First-principles data

LuMoO4Br (P-1, No. 2) was studied in optB88-vdW, where its unit cell volume equals 243.7 Å³ and its number of atoms in the cell equals 14.